{"compound": "orthorhombic Sr2CdSb2", "space_group": "Cmc2_1, no. 36", "system": "temperature: 300", "method": "Boltzmann equation in r2SCAN+rVV10", "orientation-averaged phonon thermal conductivity at 300 K from r²SCAN Boltzmann transport calculations [W/(m·K)]": 1.33, "smallest principal value of the lattice thermal conductivity tensor at 300 K from the Boltzmann transport equation with r²SCAN [W/(m·K)]": 1.06, "ratio of κ_L in the most conductive direction to that in the least conductive at 300 K (Boltzmann transport, r²SCAN)": 1.68, "average phonon linewidth-to-frequency ratio at 300 K from the Boltzmann transport equation with r2SCAN [%]": 2.34, "proportion of κ_L due to wave-like phonon tunnelling at 300 K (Boltzmann equation, r2SCAN) [%]": 10.65}
{"compound": "sinoite (Si2ON2)", "system": "temperature: 300, grain: 20", "method": "Boltzmann equation in r2SCAN", "orientation-averaged phonon thermal conductivity at 300 K from r²SCAN Boltzmann transport calculations [W/(m·K)]": 88.81, "smallest principal value of the lattice thermal conductivity tensor at 300 K from the Boltzmann transport equation with r²SCAN [W/(m·K)]": 73.01, "ratio of κ_L in the most conductive direction to that in the least conductive at 300 K (Boltzmann transport, r²SCAN)": 1.35, "average phonon linewidth-to-frequency ratio at 300 K from the Boltzmann transport equation with r2SCAN [%]": 0.35, "proportion of κ_L due to wave-like phonon tunnelling at 300 K (Boltzmann equation, r2SCAN) [%]": 0.23, "average lattice thermal conductivity at 300 K for a grain size of 20 nm (r2SCAN) [W/(m·K)]": 15.3}
{"compound": "orthorhombic HfSn3O8", "space_group": "Pmmm, no. 47", "system": "temperature: 300, grain: 20", "method": "Boltzmann equation in r2SCAN", "orientation-averaged phonon thermal conductivity at 300 K from r²SCAN Boltzmann transport calculations [W/(m·K)]": 31.78, "smallest principal value of the lattice thermal conductivity tensor at 300 K from the Boltzmann transport equation with r²SCAN [W/(m·K)]": 24.79, "ratio of κ_L in the most conductive direction to that in the least conductive at 300 K (Boltzmann transport, r²SCAN)": 1.79, "average phonon linewidth-to-frequency ratio at 300 K from the Boltzmann transport equation with r2SCAN [%]": 0.87, "proportion of κ_L due to wave-like phonon tunnelling at 300 K (Boltzmann equation, r2SCAN) [%]": 1.09, "average lattice thermal conductivity at 300 K for a grain size of 20 nm (r2SCAN) [W/(m·K)]": 9.4}
{"compound": "InSbSe4", "space_group": "P2/m", "system": "temperature: 300", "method": "Boltzmann equation in r2SCAN+rVV10", "remark": "without scattering by electrons", "orientation-averaged phonon thermal conductivity at 300 K from r²SCAN Boltzmann transport calculations [W/(m·K)]": 4.54, "smallest principal value of the lattice thermal conductivity tensor at 300 K from the Boltzmann transport equation with r²SCAN [W/(m·K)]": 1.09, "ratio of κ_L in the most conductive direction to that in the least conductive at 300 K (Boltzmann transport, r²SCAN)": 6.26}
{"compound": "Rb2GeS3", "space_group": "C2/m", "system": "temperature: 300", "method": "Boltzmann equation in r2SCAN", "orientation-averaged phonon thermal conductivity at 300 K from r²SCAN Boltzmann transport calculations [W/(m·K)]": 0.55, "smallest principal value of the lattice thermal conductivity tensor at 300 K from the Boltzmann transport equation with r²SCAN [W/(m·K)]": 0.43, "ratio of κ_L in the most conductive direction to that in the least conductive at 300 K (Boltzmann transport, r²SCAN)": 1.51, "average phonon linewidth-to-frequency ratio at 300 K from the Boltzmann transport equation with r2SCAN [%]": 6.76, "proportion of κ_L due to wave-like phonon tunnelling at 300 K (Boltzmann equation, r2SCAN) [%]": 25.94}
{"compound": "rhombohedral Ag2PdO3", "space_group": "R32, no. 155", "system": "temperature: 300", "method": "Boltzmann equation in r2SCAN", "orientation-averaged phonon thermal conductivity at 300 K from r²SCAN Boltzmann transport calculations [W/(m·K)]": 2.04, "smallest principal value of the lattice thermal conductivity tensor at 300 K from the Boltzmann transport equation with r²SCAN [W/(m·K)]": 2.00, "ratio of κ_L in the most conductive direction to that in the least conductive at 300 K (Boltzmann transport, r²SCAN)": 1.03, "average phonon linewidth-to-frequency ratio at 300 K from the Boltzmann transport equation with r2SCAN [%]": 2.88, "proportion of κ_L due to wave-like phonon tunnelling at 300 K (Boltzmann equation, r2SCAN) [%]": 15.87}
{"compound": "hexagonal WSeS", "space_group": "P-6m2, no. 187", "system": "temperature: 300", "method": "Boltzmann equation in r2SCAN+rVV10", "orientation-averaged phonon thermal conductivity at 300 K from r²SCAN Boltzmann transport calculations [W/(m·K)]": 72.77, "smallest principal value of the lattice thermal conductivity tensor at 300 K from the Boltzmann transport equation with r²SCAN [W/(m·K)]": 1.56, "κ_lat anisotropy (most conductive over least conductive direction) at T = 300 K in r2SCAN with a dispersion correction": 69.4, "mean relative phonon linewidth at 300 K (dispersion-corrected r2SCAN) [%]": 0.2, "proportion of κ_L due to wave-like phonon tunnelling at 300 K (Boltzmann equation, r2SCAN) [%]": 0.00}
{"compound": "hexagonal KZnAs", "space_group": "P6_3/mmc, no. 194", "system": "temperature: 300", "method": "Boltzmann equation in r2SCAN", "orientation-averaged phonon thermal conductivity at 300 K from r²SCAN Boltzmann transport calculations [W/(m·K)]": 4.01, "κ_lat along the lowest-conductivity axis (T = 300 K, r²SCAN) [W/(m·K)]": 1.46, "lattice thermal conductivity anisotropy κ_max/κ_min at 300 K (r2SCAN)": 3.6, "average frequency-normalised phonon broadening at 300 K at the r2SCAN level [%]": 2.1, "proportion of κ_L due to wave-like phonon tunnelling at 300 K (Boltzmann equation, r2SCAN) [%]": 1.69}
{"compound": "CaMgSn2O6", "space_group": "R3", "system": "temperature: 300", "method": "Boltzmann equation in r2SCAN", "orientation-averaged phonon thermal conductivity at 300 K from r²SCAN Boltzmann transport calculations [W/(m·K)]": 9.13, "κ_lat along the lowest-conductivity axis (T = 300 K, r²SCAN) [W/(m·K)]": 7.40, "ratio of κ_L in the most conductive direction to that in the least conductive at 300 K (Boltzmann transport, r²SCAN)": 1.35, "average phonon linewidth-to-frequency ratio at 300 K from the Boltzmann transport equation with r2SCAN [%]": 1.54, "proportion of κ_L due to wave-like phonon tunnelling at 300 K (Boltzmann equation, r2SCAN) [%]": 3.02}
{"compound": "orthorhombic AgGaTeS", "space_group": "Pna2_1, no. 33", "system": "temperature: 300", "method": "Boltzmann equation in r2SCAN", "orientation-averaged phonon thermal conductivity at 300 K from r²SCAN Boltzmann transport calculations [W/(m·K)]": 0.97, "smallest principal value of the lattice thermal conductivity tensor at 300 K from the Boltzmann transport equation with r²SCAN [W/(m·K)]": 0.88, "ratio of κ_L in the most conductive direction to that in the least conductive at 300 K (Boltzmann transport, r²SCAN)": 1.22, "average phonon linewidth-to-frequency ratio at 300 K from the Boltzmann transport equation with r2SCAN [%]": 3.49, "proportion of κ_L due to wave-like phonon tunnelling at 300 K (Boltzmann equation, r2SCAN) [%]": 10.13}